First-principles data

cubic Ga4Sb3P (P-43m, no. 215) by CHGNet 0.3.0 (machine-learned potential) → unit cell volume (8 atoms) 216.2 Å³
hexagonal Y5Si3 (P6_3/mcm, no. 193) by r2SCAN → unit cell volume 396.2 Å³, number of formula units Z 2